Computed values

According to DFT (r2SCAN), La3Ru2Cu in Pnma has a cell volume (Z = 4) of 554.4 Å³.
According to r²SCAN+D3(BJ), SnCl4 in P2/c has a volume of the unit cell (10 atoms) of 265.6 Å³.
According to DFT (PBE), rock-salt LaN in Fm-3m has a unit cell volume of 149.8 Å³ and a number of atoms in the cell of 8.
At the DFT (r2SCAN) level, La5P4Sb in Immm shows a volume of the conventional unit cell of 588.1 Å³ and a number of formula units Z of 2.
At the hybrid DFT (HSE06) level, AgF3Na2 in P-3m1 shows a volume of the unit cell (Z = 1) of 80.87 Å³.
At the DFT (PBEsol) level, S2Sn in Fd-3m shows a unit cell volume of 1110 Å³ and a number of atoms in the cell of 48.
According to DFT (PBEsol), Cu2NiSn4 in R-3m has a volume of the conventional unit cell (hexagonal axes) of 401.8 Å³ and a number of formula units Z of 3.
At the PET-OMat-S (machine-learned potential) level, MnNi2Ta in I4/mmm shows a cell volume V of 100.7 Å³ and a number of atoms in the cell of 8.